tetragonal EuNi2GeSi (space group I4mm)
functional: r²SCAN
distance to the convex hull: 22 meV/atom
cohesive energy Ec: 4.65 eV atom⁻¹
N(EF): 0.89 per eV per atom
band value of the electronic specific heat coefficient: 10.50 mJ/(mol K²)
calculated density: 7.59 g/cc

ZrPd3In2 (space group P4/mmm)
functional: r²SCAN
distance to the convex hull: 80 meV/atom
cohesive energy Ec: 4.42 eV atom⁻¹
N(EF): 0.27 per eV per atom
band value of the electronic specific heat coefficient: 3.84 mJ/(mol K²)
calculated density: 9.80 g/cc

triclinic Y3Fe2Sn4 (space group P-1)
functional: r²SCAN
distance to the convex hull: 85 meV/atom
cohesive energy Ec: 4.37 eV atom⁻¹
N(EF): 0.38 per eV per atom
band value of the electronic specific heat coefficient: 8.10 mJ/(mol K²)
calculated density: 6.67 g/cc
SOC-corrected formation energy: -0.509 eV atom⁻¹

orthorhombic Ca2Co2Ga (space group Immm)
functional: r²SCAN
distance to the convex hull: 172 meV/atom
cohesive energy Ec: 3.36 eV atom⁻¹
N(EF): 0.49 per eV per atom
band value of the electronic specific heat coefficient: 5.80 mJ/(mol K²)
calculated density: 4.55 g/cc

monoclinic Rb3U2NpS6 (space group C2/m)
functional: r2SCAN+rVV10
distance to the convex hull: 0.0 meV/atom
cohesive energy Ec: 4.97 eV atom⁻¹
N(EF): 0.11 per eV per atom
band value of the electronic specific heat coefficient: 3.1 mJ/(mol K²)
calculated density: 5.66 g/cc
SOC-corrected formation energy: -1.780 eV atom⁻¹

monoclinic Y6C2ON2 (space group C2/m)
functional: r²SCAN
distance to the convex hull: 27 meV/atom
cohesive energy Ec: 6.27 eV atom⁻¹
N(EF): 0.28 per eV per atom
band value of the electronic specific heat coefficient: 7.3 mJ/(mol K²)
calculated density: 5.36 g/cc

rhombohedral CaLa2Ir (space group R3m)
functional: r²SCAN
distance to the convex hull: 26 meV/atom
cohesive energy Ec: 4.75 eV atom⁻¹
N(EF): 0.91 per eV per atom
band value of the electronic specific heat coefficient: 8.60 mJ/(mol K²)
calculated density: 5.59 g/cc
SOC-corrected formation energy: -0.465 eV atom⁻¹

monoclinic Sc4RuIn (space group C2/c)
functional: r²SCAN
distance to the convex hull: 80 meV/atom
cohesive energy Ec: 4.55 eV atom⁻¹
N(EF): 0.97 per eV per atom
band value of the electronic specific heat coefficient: 13.68 mJ/(mol K²)
calculated density: 4.78 g/cc